{"formula": "Mg2VO3", "sg": "Immm", "xc": "r2SCAN+U", "root-mean-square displacement of Mg along one axis at 0 K [Å]": 0.047, "root-mean-square displacement of V along one axis at 0 K [Å]": 0.037, "root-mean-square displacement of O along one axis at 0 K [Å]": 0.051}
{"formula": "CaH2P2O7", "sg": "C2/c", "xc": "DFT (r2SCAN)", "root-mean-square displacement of Ca along one axis at 0 K [Å]": 0.049, "root-mean-square displacement of H along one axis at 0 K [Å]": 0.124, "root-mean-square displacement of P along one axis at 0 K [Å]": 0.045, "root-mean-square displacement of O along one axis at 0 K [Å]": 0.065}
{"formula": "Eu2SiO3Cl2", "sg": "I4/m", "xc": "DFT (r2SCAN)", "root-mean-square displacement of Eu along one axis at 0 K [Å]": 0.038, "root-mean-square displacement of Si along one axis at 0 K [Å]": 0.041, "root-mean-square displacement of O along one axis at 0 K [Å]": 0.058, "root-mean-square displacement of Cl along one axis at 0 K [Å]": 0.064}
{"formula": "α-MnSe", "sg": "Fm-3m", "xc": "DFT (r2SCAN)", "root-mean-square displacement of Mn along one axis at 0 K [Å]": 0.053, "root-mean-square displacement of Se along one axis at 0 K [Å]": 0.043}
{"formula": "Ba2RhO3F", "sg": "P4/nmm", "xc": "DFT (r2SCAN)", "root-mean-square displacement of Ba along one axis at 0 K [Å]": 0.036, "root-mean-square displacement of Rh along one axis at 0 K [Å]": 0.032, "root-mean-square displacement of O along one axis at 0 K [Å]": 0.061, "root-mean-square displacement of F along one axis at 0 K [Å]": 0.075}
{"formula": "NaTbS2", "sg": "R-3m", "xc": "DFT (r2SCAN)", "root-mean-square displacement of Na along one axis at 0 K [Å]": 0.072, "root-mean-square displacement of Tb along one axis at 0 K [Å]": 0.035, "root-mean-square displacement of S along one axis at 0 K [Å]": 0.051}
{"formula": "FeBaF4", "sg": "Cmc2_1", "xc": "r2SCAN+U", "root-mean-square displacement of Ba along one axis at 0 K [Å]": 0.041, "root-mean-square displacement of Fe along one axis at 0 K [Å]": 0.044, "root-mean-square displacement of F along one axis at 0 K [Å]": 0.070}
{"formula": "C36 Fe2Sc", "sg": "P6_3/mmc", "xc": "DFT (r2SCAN)", "root-mean-square displacement of Sc along one axis at 0 K [Å]": 0.044, "root-mean-square displacement of Fe along one axis at 0 K [Å]": 0.041}
{"formula": "MgZnPdF6", "sg": "P-31c", "xc": "DFT (r2SCAN)", "root-mean-square displacement of Mg along one axis at 0 K [Å]": 0.051, "root-mean-square displacement of Zn along one axis at 0 K [Å]": 0.043, "root-mean-square displacement of Pd along one axis at 0 K [Å]": 0.035, "root-mean-square displacement of F along one axis at 0 K [Å]": 0.061}
{"formula": "CaBe2Ge2-type Ir2YSi2", "xc": "DFT (r2SCAN)", "root-mean-square displacement of Y along one axis at 0 K [Å]": 0.039, "root-mean-square displacement of Ir along one axis at 0 K [Å]": 0.029, "root-mean-square displacement of Si along one axis at 0 K [Å]": 0.046}
{"formula": "skutterudite Ir2Sn3Se3", "sg": "R-3", "xc": "DFT (r2SCAN)", "root-mean-square displacement of Sn along one axis at 0 K [Å]": 0.035, "root-mean-square displacement of Ir along one axis at 0 K [Å]": 0.027, "root-mean-square displacement of Se along one axis at 0 K [Å]": 0.037}
{"formula": "Ba2PrRuO6", "sg": "C2/m", "xc": "DFT (r2SCAN)", "root-mean-square displacement of Ba along one axis at 0 K [Å]": 0.040, "root-mean-square displacement of Pr along one axis at 0 K [Å]": 0.031, "root-mean-square displacement of Ru along one axis at 0 K [Å]": 0.030, "root-mean-square displacement of O along one axis at 0 K [Å]": 0.065}
{"formula": "LaK2Cl5", "sg": "Pnma", "xc": "r2SCAN+rVV10", "root-mean-square displacement of K along one axis at 0 K [Å]": 0.066, "root-mean-square displacement of La along one axis at 0 K [Å]": 0.040, "root-mean-square displacement of Cl along one axis at 0 K [Å]": 0.063}
{"formula": "GaHg2CuS4", "sg": "I-4", "xc": "DFT (r2SCAN)", "root-mean-square displacement of Cu along one axis at 0 K [Å]": 0.054, "root-mean-square displacement of Hg along one axis at 0 K [Å]": 0.045, "root-mean-square displacement of Ga along one axis at 0 K [Å]": 0.044, "root-mean-square displacement of S along one axis at 0 K [Å]": 0.051}
{"formula": "V2SnBaO8", "sg": "P-3", "xc": "DFT (r2SCAN)", "root-mean-square displacement of Ba along one axis at 0 K [Å]": 0.047, "root-mean-square displacement of Sn along one axis at 0 K [Å]": 0.034, "root-mean-square displacement of V along one axis at 0 K [Å]": 0.040, "root-mean-square displacement of O along one axis at 0 K [Å]": 0.066}
{"formula": "ErSF", "sg": "P4/nmm", "xc": "DFT (r2SCAN)", "root-mean-square displacement of Er along one axis at 0 K [Å]": 0.031, "root-mean-square displacement of S along one axis at 0 K [Å]": 0.046, "root-mean-square displacement of F along one axis at 0 K [Å]": 0.058}